Calculated properties

At the DFT-r2SCAN level, MgV4GaC2 (space group P-6m2) shows a V/N of 12.5 Å³/atom.

At the r²SCAN+rVV10 level, AgNb$_{2}$S$_{4}$ (space group P3m1) shows a bulk resistivity times mean free path along the axis where the product is largest of 711 ×10⁻¹⁶ Ω m² and a spin polarization of the current of -5 %.

At the r²SCAN+U level, CuV$_{2}$O$_{6}$ (space group P-1) shows a calculated smallest direct band-gap energy E$_{g}$,dir of 1.59 eV.

According to DFT-r2SCAN, SmNbO4 (space group C2/c) (at 600 K) has a phonon thermal conductivity along the a axis of 2.5 W m⁻¹ K⁻¹, a κ$_{lat}$ (b axis) of 2.0 W m⁻¹ K⁻¹ and a LTC along the c-axis of 2.5 W m⁻¹ K⁻¹.

According to r²SCAN+rVV10, Ba$_{6}$Pb$_{2}$NF (space group Fm-3m) has an ε$_{2}$ at 3 eV excluding the intraband (Drude) term of 11 and an ε$_{2}$ at 5 eV excluding the intraband (Drude) term of 4.3.

According to DFT-r2SCAN, TiTaNb$_{2}$C$_{4}$ (space group P2/m) has an intensity reflection coefficient at 450 nm of 33 %, an intensity reflection coefficient at 550 nm of 35 %, an intensity reflection coefficient at 633 nm of 42 % and an intensity reflection coefficient at 650 nm of 43 %.

According to DFT-HSE06, AgScSnS$_{3}$ (space group Pnma) has a calculated energy band gap of 2.03 eV.

According to r²SCAN + SOC, CuIn$_{2}$PS$_{2}$ (space group I-4m2) (remark: The undoped crystal's own electrons and holes change the coefficient by 10 μV/K or more up to 10¹⁸ per cm³ at 300 K, up to 10¹⁹ at 600 K and up to 10²⁰ at 900 K, and the second set's often at heavier doping and lower temperature too. Those values, of which some even have their sign reversed, hang on the gap, and on giving electrons and holes the same relaxation time. r2SCAN usually makes a gap too narrow. HSE06 gives these bands a gap of 0.97 eV) has an intrinsic a-axis conductivity per unit relaxation time (σ$_{a}$/τ) at T = 300 K of 0.024 ×10¹⁸ per Ω m s, an intrinsic a-axis conductivity per unit relaxation time (σ$_{a}$/τ) at T = 600 K of 0.48 ×10¹⁸ per Ω m s, an intrinsic a-axis conductivity per unit relaxation time (σ$_{a}$/τ) at T = 900 K of 1.6 ×10¹⁸ per Ω m s, an undoped electrical conductivity over relaxation time along the c axis at 600 K of 0.58 ×10¹⁸ per Ω m s and an undoped electrical conductivity over relaxation time along the c axis at 900 K of 1.8 ×10¹⁸ per Ω m s.

According to r²SCAN+rVV10, BaTiSe$_{2}$S (space group P4/mmm) has a bulk modulus of 72 GPa.

According to PBEsol+D3(BJ), C6H6N2O4S (space group Cc) (+0.75% shear strain between [001] and [010]) has a calculated smallest direct gap of 2.808 eV.

According to DFT-r2SCAN, CuIn$_{2}$ (space group Fm-3m) has an absorption cross section per unit volume of a small sphere in water from 400 to 700 nm of 7.2 μm²/μm³ and an absorption cross section per unit volume of a small sphere in water from 700 to 1350 nm of 4.1 μm²/μm³.

At the DFT-r2SCAN level, diffusion of oxygen-site carbon via oxygen vacancies in MgO (neutral, unpaired electrons: 2) (remark: If the spin changes on the way, to 0 unpaired electrons, the barrier in r2SCAN could be as low as 3.45 eV; If the spin changes on the way, to 0 unpaired electrons, the barrier in HSE06 could be as low as 3.22 eV) shows a migration barrier for 3D diffusion of 3.98 eV and a highest solute-jump saddle-point energy E$_{sp}$ of 3.19 eV.

At the DFT-r2SCAN level, GdIr$_{2}$Ga$_{2}$ (space group I4/mmm) ([001] axis strained uniaxially by +2%) shows a V/N of 18.0 Å³/atom.

At the r²SCAN+rVV10 with HSE06 band edges level, an AlP(111)A/BaAgP(0001) stack shows an E$_{v}$(film) - E$_{v}$(substrate) of -2.07 eV and an E$_{c}$(film) - E$_{c}$(substrate) of -0.543 eV.

At the DFT-HSE06 level, the neutral carbon vacancy (VC) in Zr$_{3}$AlC (space group Cmcm) (30-atom simulation cell) shows an electronic density of states near the Fermi level (within about 0.4 eV) of 0.531 states/eV per atom.

According to rVV10, FePdSb (space group P4/nmm) has an electronic density of states near the Fermi level (within about 0.2 eV) of 0.834 states/eV per atom, a spin polarization near the Fermi level of -34.60 %, a Voigt–Reuss–Hill shear modulus of 24.81 GPa, a VRH-averaged elastic modulus E of 68.85 GPa, an elastic tensor component C$_{11}$ of 134.1 GPa and an elastic tensor component C$_{12}$ of 105.1 GPa.